{"formula": "amorphous Sn69In19Ga12 oxide", "xc": "r²SCAN+rVV10", "remark": "a learned potential made the glass", "minimum thermal conductivity at 300 K (Cahill-Pohl model) [W/(m K)]": 0.97, "κ_min (Cahill-Pohl, high-T limit) [W/(m K)]": 1.1, "vL [km/s]": 5.23, "shear-wave velocity VS [km/s]": 2.71}
{"formula": "amorphous Al78Ti22 oxide", "xc": "r²SCAN+rVV10", "remark": "a learned potential made the glass", "minimum thermal conductivity at 300 K (Cahill-Pohl model) [W/(m K)]": 1.4, "κ_min (Cahill-Pohl, high-T limit) [W/(m K)]": 1.8, "vL [km/s]": 7.65, "shear-wave velocity VS [km/s]": 4.09}
{"formula": "amorphous As18Se43S39", "xc": "r²SCAN+rVV10", "remark": "a learned potential made the glass; its conductivities tend to be high", "minimum thermal conductivity at 300 K (Cahill-Pohl model) [W/(m K)]": 0.27, "κ_min (Cahill-Pohl, high-T limit) [W/(m K)]": 0.28, "vL [km/s]": 2.22, "shear-wave velocity VS [km/s]": 1.21}
{"formula": "amorphous Ge25Sb14Se55Te6", "xc": "r²SCAN+rVV10", "remark": "a learned potential made the glass; its conductivities tend to be high", "minimum thermal conductivity at 300 K (Cahill-Pohl model) [W/(m K)]": 0.29, "κ_min (Cahill-Pohl, high-T limit) [W/(m K)]": 0.29, "vL [km/s]": 2.42, "shear-wave velocity VS [km/s]": 1.33}
{"formula": "amorphous Hf59Ti29Y12 oxide", "xc": "r²SCAN+rVV10", "remark": "a learned potential made the glass", "minimum thermal conductivity at 300 K (Cahill-Pohl model) [W/(m K)]": 0.99, "κ_min (Cahill-Pohl, high-T limit) [W/(m K)]": 1.1, "vL [km/s]": 5.12, "shear-wave velocity VS [km/s]": 2.70}
{"formula": "amorphous Sb-Se-Ge (36 at.% Se and 28 at.% Ge, balance Sb)", "xc": "r²SCAN+rVV10", "remark": "a learned potential made the glass; its conductivities tend to be high", "minimum thermal conductivity at 300 K (Cahill-Pohl model) [W/(m K)]": 0.33, "κ_min (Cahill-Pohl, high-T limit) [W/(m K)]": 0.33, "vL [km/s]": 2.68, "shear-wave velocity VS [km/s]": 1.49}
{"formula": "amorphous Zn-Si-O (cation ratio Zn:Si = 78:22)", "xc": "r²SCAN+rVV10", "remark": "a learned potential made the glass", "minimum thermal conductivity at 300 K (Cahill-Pohl model) [W/(m K)]": 0.97, "κ_min (Cahill-Pohl, high-T limit) [W/(m K)]": 1.1, "vL [km/s]": 5.24, "shear-wave velocity VS [km/s]": 2.61}
{"formula": "amorphous gallium tin indium zinc oxide (Ga0.29Sn0.28In0.22Zn0.21O1.535)", "xc": "r²SCAN+rVV10", "remark": "a learned potential made the glass", "minimum thermal conductivity at 300 K (Cahill-Pohl model) [W/(m K)]": 0.96, "κ_min (Cahill-Pohl, high-T limit) [W/(m K)]": 1.1, "vL [km/s]": 5.22, "shear-wave velocity VS [km/s]": 2.65}
{"formula": "amorphous niobium lanthanum oxide (Nb0.58La0.42O2.08)", "xc": "r²SCAN+rVV10", "remark": "a learned potential made the glass", "minimum thermal conductivity at 300 K (Cahill-Pohl model) [W/(m K)]": 0.74, "κ_min (Cahill-Pohl, high-T limit) [W/(m K)]": 0.80, "vL [km/s]": 4.31, "shear-wave velocity VS [km/s]": 2.19}
{"formula": "amorphous In47Zn30Zr23 oxide", "xc": "r²SCAN+rVV10", "remark": "a learned potential made the glass", "minimum thermal conductivity at 300 K (Cahill-Pohl model) [W/(m K)]": 0.91, "κ_min (Cahill-Pohl, high-T limit) [W/(m K)]": 1.0, "vL [km/s]": 5.01, "shear-wave velocity VS [km/s]": 2.51}
{"formula": "amorphous Ge38As32S30", "xc": "r²SCAN+rVV10", "remark": "a learned potential made the glass; its conductivities tend to be high", "minimum thermal conductivity at 300 K (Cahill-Pohl model) [W/(m K)]": 0.46, "κ_min (Cahill-Pohl, high-T limit) [W/(m K)]": 0.48, "vL [km/s]": 3.37, "shear-wave velocity VS [km/s]": 1.90}
{"formula": "amorphous tantalum barium oxide (Ta0.6Ba0.4O1.9)", "xc": "r²SCAN+rVV10", "remark": "a learned potential made the glass", "minimum thermal conductivity at 300 K (Cahill-Pohl model) [W/(m K)]": 0.58, "κ_min (Cahill-Pohl, high-T limit) [W/(m K)]": 0.61, "vL [km/s]": 3.54, "shear-wave velocity VS [km/s]": 1.81}
{"formula": "amorphous Se-Ge-Sb-Ga (23 at.% Ge, 23 at.% Sb and 13 at.% Ga, balance Se)", "xc": "r²SCAN+rVV10", "remark": "a learned potential made the glass; its conductivities tend to be high", "minimum thermal conductivity at 300 K (Cahill-Pohl model) [W/(m K)]": 0.36, "κ_min (Cahill-Pohl, high-T limit) [W/(m K)]": 0.37, "vL [km/s]": 2.84, "shear-wave velocity VS [km/s]": 1.60}
{"formula": "amorphous Si56Zr24Al20 oxynitride with 10% N", "xc": "r²SCAN+rVV10", "remark": "a learned potential made the glass", "minimum thermal conductivity at 300 K (Cahill-Pohl model) [W/(m K)]": 1.1, "κ_min (Cahill-Pohl, high-T limit) [W/(m K)]": 1.3, "vL [km/s]": 6.25, "shear-wave velocity VS [km/s]": 3.46}
{"formula": "amorphous Ge47S29Te24", "xc": "r²SCAN+rVV10", "remark": "a learned potential made the glass; its conductivities tend to be high", "minimum thermal conductivity at 300 K (Cahill-Pohl model) [W/(m K)]": 0.37, "κ_min (Cahill-Pohl, high-T limit) [W/(m K)]": 0.38, "vL [km/s]": 2.89, "shear-wave velocity VS [km/s]": 1.64}
{"formula": "amorphous indium germanium zinc oxide (In0.68Ge0.19Zn0.13O1.53)", "xc": "r²SCAN+rVV10", "remark": "a learned potential made the glass", "minimum thermal conductivity at 300 K (Cahill-Pohl model) [W/(m K)]": 0.89, "κ_min (Cahill-Pohl, high-T limit) [W/(m K)]": 0.99, "vL [km/s]": 4.95, "shear-wave velocity VS [km/s]": 2.43}